DFT results

We ran MACE-MPA-0 (machine-learned potential) on AuZnSr4 (space group P4/mmm) and found that its conventional cell volume (Z = 1) is 233.0 Å³.